Computed values

amorphous Ge₀.₄Te₀.₀₈Se₀.₅₂ | r2SCAN+rVV10 (remark: a learned potential made the glass) | density ρ: 4.64 g/cm3
SnAg₂Rb₂Te₄ (Fmm2, no. 42) | r2SCAN+rVV10 | electron effective mass m*: 0.41 m0
Zr₃AlN₂ (P6₃/mmc, no. 194) | r2SCAN | E_form: -1.44 eV/atom
Ru₃La₂Si (R3̄m, no. 166) | r2SCAN | La 5d partial density of states at the Fermi level per eV per La atom: 0.18 | La 4f partial density of states at the Fermi level per eV per La atom: 0.067 | Ru 4d partial density of states at the Fermi level per eV per Ru atom: 1.02 | Si 3p partial density of states at the Fermi level per eV per Si atom: 0.20
Ti₃WP₆O₂₄ (R3, no. 146), carbon dopant on an oxygen site (CO), site 9b at 0.18 0.72 0.83, in the growth that favours it most | r2SCAN with HSE06 band edges (remark: further charges may be stable) | defect formation energy ΔHD,q (q = +1, EF = EV): 3.02 eV | defect formation energy ΔHD,q (q = 0, EF = EV): 5.88 eV | defect formation energy ΔHD,q (q = -1, EF = EV): 9.33 eV
lead iodide (PbI₂) (P3̄m1, no. 164) | r2SCAN+rVV10 | monolayer electron affinity: 3.67 eV | vertical distance between the top and bottom atoms of a layer: 3.77 Å | strain ε of the layer when freed from the bulk: 0.0 % | centre-to-centre layer separation in the crystal: 7.05 Å | shortest interlayer contact distance d_min: 4.21 Å
molybdenite (molybdenum disulfide) (P6₃/mmc, no. 194), interstitial boron atom (Bᵢ) | r2SCAN+rVV10 with HSE06 band edges (remark: further charges may be stable) | spectral width of the emission at T = 300 K (h⁺ capture, initial q = 0): 0.20 eV
ZnBeSeTe (Pmm2, no. 25), +1.2% uniaxial strain along [001] | PET-MAD-S 1.6 (machine-learned potential) | mean atomic volume: 22.7 Å3/atom
Mn₄TaSc (R3m, no. 160) | r2SCAN | net magnetization: 0.69 μB/atom
VGdB₄ (Pbam, no. 55) | r2SCAN | Gd 5d orbital occupancy per atom: 2.2 | DOS-weighted average of E − EF over occupied Gd 5d states: -3.56 eV | Gd 4f orbital occupancy per atom: 7.0 | DOS-weighted average of E − EF over occupied Gd 4f states: -4.05 eV | V 3d orbital occupancy per atom: 3.7 | DOS-weighted average of E − EF over occupied V 3d states: -2.14 eV
WTiSSe₃ (P3m1, no. 156) | rVV10 | lowest optical phonon frequency at Γ (imaginary shown as negative): 27.81 1/cm
CuPtRh₂ (I4̄m2, no. 119) | r2SCAN | E_form: -0.05 eV/atom
HfCaNa₂H₈ (I4̄, no. 82) | r2SCAN | Hf 5d orbital occupancy per atom: 2.9 | centre of gravity of the occupied Hf 5d states with respect to the top of the valence band: -1.02 eV | H 1s orbital occupancy per atom: 1.4 | centre of gravity of the occupied H 1s states with respect to the top of the valence band: -1.37 eV
Y2SbH3 (C2/m) | r2SCAN+SOC | valence-band spin-splitting energy: 0.00 meV | valence-band spin-splitting coefficient α: 0.00 eV Å | spin splitting of the conduction band: 0.00 meV | conduction-band spin-splitting coefficient α: 0.00 eV Å
Ir₃NbHf₄ (I4/mmm, no. 139) | r2SCAN | N(EF): 0.42 per eV per atom
CaK₂As₂O₇ (P2₁/c, no. 14) | HSE06 | calculated band gap: 5.76 eV